Computed values

V-phase Sc2AlSi2 | PBEsol | constant-volume pressure rise per kelvin at 300 K from DFT-PBEsol 3.33 MPa/K
PbMnO4 [I41md] | r2SCAN+U | density ρ 7.79 g/cm^3 | formation energy ΔEcp relative to the most competing phases 123 meV/atom
Fe5 Mn3 Ti4 [#164] | r²SCAN | density ρ 6.60 g/cm^3 | cohesive energy of the solid 4.40 eV atom⁻¹ | density of states at the Fermi level 0.54 per eV per atom
Br1 Fe1 I1 [#17] | r2SCAN+rVV10 | density ρ 4.43 g/cm^3 | formation energy ΔEcp relative to the most competing phases 67 meV/atom | cohesive energy of the solid 3.08 eV atom⁻¹
Be1 Hg1 S2 [#160], uniaxial strain ∥ [0001]: +1.2% | PBEsol on HSE06 bands with spin–orbit coupling | one-third of the trace of the electron mobility tensor at 300 K 299.5 cm²/(V s) | electron mobility along the stress direction at 300 K 420.0 cm²/(V s) | electron mobility μe at 300 K averaged over directions normal to the stress axis 239.2 cm²/(V s) | hole mobility at 300 K averaged over x, y and z 24.38 cm²/(V s) | hole mobility parallel to the applied stress at 300 K 17.88 cm²/(V s) | 300 K mobility of holes averaged over directions perpendicular to the stress 27.63 cm²/(V s)
As4 Mn2 Sr2 Th1 [#166] | HSE06 | calculated Eg^dir 1.65 eV
F6 Fr1 Ti2 [#15] | r2SCAN+U | highest magnetic moment on any atom 1.29 μB | magnetic polarization J 0.23 T | energy change from FM to the most stable non-FM ordering 5 meV per magnetic atom
ω-titanium, biaxially strained by -1% in the (0001) plane | MEAM (force field) | lowest zone-centre optic mode frequency (negative when imaginary) 73.18 cm-1
H7 Na3 Ru1 [#44] | r²SCAN | density ρ 2.66 g/cm^3 | formation energy ΔEcp relative to the most competing phases 24 meV/atom | cohesive energy of the solid 2.66 eV atom⁻¹
Al1 B2 N3 [#156] | PET-OMAD-S (machine-learned potential) (remark: without LO-TO splitting) | highest optical phonon frequency at Γ 1148 cm-1
Br1 Li3 S1 [#161] | r²SCAN | density ρ 2.31 g/cm^3 | formation energy ΔEcp relative to the most competing phases 73 meV/atom | cohesive energy of the solid 3.33 eV atom⁻¹
Lu1 O4 Sb1 U2 [#123] | r²SCAN | highest magnetic moment on any atom 1.52 μB | magnetic polarization J 0.00 T | energy change from FM to the most stable non-FM ordering -8 meV per magnetic atom
N3 Sc2 Ti1 [#164], wavelength: 633, thickness: 10 | PBEsol | b* component in CIE L*a*b* color space 0.00 | C*ab 6 | flat-surface solar absorptance 56 % | visible light transmittance of a film 10 nm thick 62 % | width of the energy window where the principal components of Re ε differ in sign 0.16 eV | ΔR between polarizations at 633 nm 1 points
GaSe doped to 10^19.9 cm⁻³ with magnesium and grown at 900 °C with the anion chemical potential a fraction 1 of the way from the anion-poor to the anion-rich limit | VASP (PBEsol) | log₁₀(p/cm⁻³) 19.31 | common logarithm of the compensating charge per cubic centimetre 19.58
HfZr3N4 [P4/mmm] | PBEsol | formation energy from the elements -1.92 eV atom⁻¹
Ge2 N4 Si1(010) slab [#11], slab thickness = 7.6 Å | PBEsol | CBM depth below vacuum 4.90 eV